DFT results

Crystal & Symmetry & Method & Formation energy from the elements [eV per atom] \\
\hline
SrLaO₂(O₂) & Cm & r²SCAN & -2.5 \\